Simulation summary

Compound & Symmetry & Method & Result \\
\hline
BST50 & C2221 & DFT (r2SCAN) & unit cell volume (40 atoms) 530.4 Å³ \\
PdGe2 & Cmce & CHGNet 0.3.0 (machine-learned potential) & volume of the unit cell 424.7 Å³; number of formula units Z 8 \\
CuNiBi2In8 & I4/mmm & r²SCAN+rVV10 & unit cell volume (24 atoms) 608.3 Å³ \\
Na4HgSb2 & R-3m & r²SCAN+rVV10 & cell volume (hexagonal axes) 693.8 Å³; number of formula units Z 3 \\
Ti2HfMoSi4 & Pmm2 & DFT (PBE) & cell volume V 125.2 Å³; number of atoms in the cell 8; volume per atom 15.65 Å³ \\
α-cristobalite silicon dioxide & P41212 & non-SCC DFTB (tight binding) & volume of the conventional unit cell 162.2 Å³; number of formula units Z 4 \\
lanthanum indate & P63/mmc & SevenNet-0 (machine-learned potential) & cell volume V (10 atoms) 160.7 Å³ \\
TlMnAsI6 & P312 & PET-OMat-S (machine-learned potential) & cell volume V (9 atoms) 377.2 Å³; volume per atom 41.92 Å³ \\
CoFe2RuO6 & R3 & r²SCAN+U & volume of the unit cell (hexagonal axes, 30 atoms) 309.0 Å³; volume per atom 10.30 Å³ \\
Ti2Ni4Pd5Al & P4/mmm & DFT (LDA) & unit cell volume (12 atoms) 151.2 Å³ \\
Na3CuNb2Sb2O12 & P-1 & DFT (r2SCAN) & cell volume (40 atoms) 532.0 Å³; volume per atom 13.30 Å³ \\
K2ReBr2Cl4 & C2/m & r²SCAN+rVV10 & unit-cell volume 491.8 Å³; number of atoms in the cell 18 \\